DFT results

hexagonal TiO₂ [No. 194] / CHGNet 0.3.0+D3(BJ) (machine-learned potential) / volume of the unit cell (12 atoms) 294.9 Å³
tetragonal CoLaP [No. 109] / DFT-LDA / cell volume V 215.7 Å³ / number of formula units Z 4 / volume per atom 17.98 Å³
Cd3GeI8 [R-3m] / DFT-LDA / volume of the conventional unit cell (hexagonal axes, Z = 3) 1235 Å³
tetragonal CuLiBr₂ [No. 115] / PBE+D3(BJ) / cell volume 87.55 Å³ / number of atoms in the cell 4
monoclinic TaTiInO₆ [No. 7] / HSE06 hybrid DFT / cell volume V 211.5 Å³ / number of atoms in the cell 18
orthorhombic HgAg₂GeSeTe₃ [No. 40] / r2SCAN meta-GGA / conventional cell volume 986.6 Å³ / number of atoms in the cell 32
monoclinic PuThRb₂S₄ [No. 10] / r²SCAN+rVV10 / volume of the conventional unit cell 229.5 Å³ / number of atoms in the cell 8 / volume per atom 28.69 Å³
cubic GaTlMg₂ [No. 216] / r2SCAN meta-GGA / unit cell volume 361.0 Å³ / number of atoms in the cell 16 / volume per atom 22.56 Å³
CsCl-type AlCo / r2SCAN meta-GGA / unit cell volume 22.46 Å³ / number of formula units Z 1
cubic Pd₃Si [No. 221] / OFR2 / unit cell volume (4 atoms) 55.92 Å³
orthorhombic GaCrTa [No. 74] / r2SCAN meta-GGA / unit cell volume (Z = 4) 178.2 Å³
Ba2Ag2ZnO2Se2 [I4/mmm] / SevenNet-0+D3(BJ) (machine-learned potential) / unit cell volume (Z = 2) 357.3 Å³ / volume per atom 19.85 Å³
orthorhombic NaSi₂N₃ [No. 36] / r2SCAN meta-GGA / volume of the conventional unit cell (24 atoms) 253.0 Å³
monoclinic Ti₂ZrC [No. 12] / MS-PBEl / volume of the conventional unit cell (Z = 2) 128.1 Å³
Cd4SSe2Te [P4/mmm] / SevenNet-l3i5 (machine-learned potential) / cell volume 195.6 Å³ / number of atoms in the cell 8
orthorhombic Cd₃Hg₂S₂Te₃ [No. 44] / GGA-PBEsol / volume of the conventional unit cell 605.8 Å³ / number of formula units Z 2
triclinic C₉H₆FNO₃S [No. 2] / DFT-LDA / cell volume V 402.7 Å³ / number of atoms in the cell 42
tetragonal Ga₃Zn [No. 139] / GGA-PBEsol / cell volume V (Z = 2) 134.6 Å³ / volume per atom 16.83 Å³
trigonal PtSb₂ [No. 164] / SevenNet-l3i5 (machine-learned potential) / volume of the conventional unit cell 77.25 Å³ / number of atoms in the cell 3
Hf15RhC8N8 [P1] / r2SCAN meta-GGA / conventional cell volume (Z = 1) 388.2 Å³
orthorhombic Tl₃OBr [No. 62] / r2SCAN meta-GGA / cell volume (Z = 4) 564.6 Å³
rhombohedral AuSiP [No. 160] / r²SCAN+rVV10 / unit cell volume (hexagonal axes) 180.3 Å³ / number of formula units Z 3
monoclinic Sn₃O₅Te [No. 4] / r²SCAN+rVV10 / unit cell volume (72 atoms) 1141 Å³
hexagonal IrPtBa₂Sb₂ [No. 187] / DFT-LDA / cell volume 166.8 Å³ / number of formula units Z 1
monoclinic SnTiSe₄ [No. 12] / DFT-LDA / cell volume V 271.1 Å³ / number of formula units Z 2 / volume per atom 22.59 Å³
monoclinic MnCdS₂ [No. 8] / MACE-MPA-0 (machine-learned potential) / cell volume 194.3 Å³ / number of atoms in the cell 8
wurtzite GaSb / PBE+D3 / volume of the unit cell 118.6 Å³ / number of atoms in the cell 4
MgZn3O4 [Amm2] / rigid-ion Morse (force field) / conventional cell volume (16 atoms) 196.2 Å³ / volume per atom 12.26 Å³
tetragonal SnNbSr₂O₆ [No. 87] / optB88-vdW / unit cell volume 285.0 Å³ / number of atoms in the cell 20
Ga2PSb [R3m] / MS0 / volume of the unit cell (hexagonal axes, 24 atoms) 584.9 Å³
trigonal V₅Ta₅N₁₂ [No. 150] / MACE-MPA-0 (machine-learned potential) / volume of the unit cell (22 atoms) 225.5 Å³
ScInN2 [P4/mmm] / PET-MAD-S 1.6 (machine-learned potential) / unit cell volume (4 atoms) 47.93 Å³